DFT results

## SSn₂Te in Cm, No. 8
PBEsol results
unit cell volume: 216.2 Å³
number of formula units Z: 2

## AsBeHMg in P3m1, No. 156
r2SCAN results
cell volume V: 52.00 Å³
number of atoms in the cell: 4

## Ga5AlSb5As in P3m1
PET-MAD-S 1.6 (machine-learned potential) results
unit cell volume: 334.4 Å³
number of atoms in the cell: 12
volume per atom: 27.86 Å³

## N₆TaTi₂V in P4̄m2, No. 115
r2SCAN results
conventional cell volume: 856.8 Å³
number of atoms in the cell: 80

## BiFTe in P3m1, No. 156
PBEsol+D3(BJ) results
remark: doubtful: it relaxed to a cell whose proportions differ from the given one's by over 8%
unit cell volume: 67.75 Å³
number of atoms in the cell: 3

## Cd5MgSSe5 in P3m1
LDA results
unit-cell volume (12 atoms): 313.1 Å³
volume per atom: 26.09 Å³

## BaAgIn6 in P4/mmm
r2SCAN results
cell volume V: 222.4 Å³
number of atoms in the cell: 8

## CaGeMg in P4/nmm, No. 129
r2SCAN+SOC results
unit cell volume (Z = 2): 141.5 Å³

## AuBa₆Bi₃Cu₂ in Immm, No. 71
PBEsol results
volume of the unit cell (Z = 2): 821.8 Å³
volume per atom: 34.24 Å³

## Al₂Co₃GaZn in C2/m, No. 12
r2SCAN results
remark: doubtful
unit cell volume (14 atoms): 179.5 Å³

## Ca₂N₃PSnTi in Pm, No. 6
r2SCAN results
volume of the conventional unit cell (Z = 1): 119.6 Å³
volume per atom: 14.95 Å³

## CrB-type niobium monoboride
r2SCAN results
unit cell volume (8 atoms): 91.27 Å³